Computed values

* Mo₃Cu₂Al₃ [P3m1, No. 156], in the Ta₃Cu₂Al₃ lattice: LDA computed band gap 0.00 eV